Computed values

trigonal HfZr$_{2}$Se$_{6}$ (P$\bar{3}$1m) by rVV10 => mean atomic volume 25.9 Å3/atom
CrRuSbO7 (P1) by r2SCAN+U+rVV10 => mean atomic volume 11.5 Å3/atom
orthorhombic ZrIrSi (Pnma) by PET-MAD-S 1.6 (machine-learned potential) => mean atomic volume 16.1 Å3/atom
tetragonal Hf$_{2}$RuNiBi$_{2}$ (I$\bar{4}$2d) by optB88-vdW => mean atomic volume 21.4 Å3/atom